Simulation summary

cubic AgBiS2 [Fd-3m]; PBE; volume of the unit cell (Z = 16) 1451 Å³
rhombohedral C4F6 [R-3m]; SevenNet-l3i5+D3(BJ) (machine-learned potential); volume of the unit cell (hexagonal axes) 388.9 Å³; number of atoms in the cell 30
cubic CsMoF7 [Pa-3]; r2SCAN; volume of the unit cell (Z = 8) 1194 Å³
Ti2CN [Pmmn]; r2SCAN; volume of the unit cell 78.68 Å³; number of atoms in the cell 8